Calculated properties

- Cs1 Hg1 Rb1 Te1 (F$\bar{4}$3m): AM05 frequency of the lowest Γ-point optical mode (negative values denote imaginary frequencies) 40.14 1/cm
- Ag2AuTlTiO4 (P-42m): HSE06 frequency of the lowest Γ-point optical mode (negative values denote imaginary frequencies) -109.4 1/cm
- Al1 Hf2 (P$\bar{6}$2m): SOGGA frequency of the lowest Γ-point optical mode (negative values denote imaginary frequencies) 100.4 1/cm
- Cl5 Na2 Sc1 (P4/mmm): PBEsol frequency of the lowest Γ-point optical mode (negative values denote imaginary frequencies) -101.9 1/cm, ε$_{∞}$ (isotropic average) 2.761, directionally averaged long-wavelength refractive index 1.662, optical birefringence (extraordinary minus ordinary) 0.032
- Ag1 F5 Rb2 (P4/mmm): r2SCAN frequency of the lowest Γ-point optical mode (negative values denote imaginary frequencies) 50.65 1/cm
- Al1 Lu1 S6 Y2 (R3): r²SCAN+D3(BJ) frequency of the lowest Γ-point optical mode (negative values denote imaginary frequencies) 89.39 1/cm, ε$_{∞}$ (isotropic average) 6.035, directionally averaged long-wavelength refractive index 2.457, optical birefringence (extraordinary minus ordinary) -0.019
- Ba1 O6 Sr1 W1 Zn1 (F$\bar{4}$3m): PBEsol frequency of the lowest Γ-point optical mode (negative values denote imaginary frequencies) -93.81 1/cm
- tetragonal CaWO$_{4}$, strained +2.25% in shear between [001] and [110]: r2SCAN frequency of the lowest Γ-point optical mode (negative values denote imaginary frequencies) 84.43 1/cm, ε$_{∞}$ (isotropic average) 3.606, directionally averaged long-wavelength refractive index 1.899 [measured: unstrained CaWO4 (I41/a): electronic permittivity 3.5 (single crystal, along c); unstrained CaWO4 (scheelite, I41/a): refractive index 1.926 (at 589 nm, mean of highest and lowest indices)]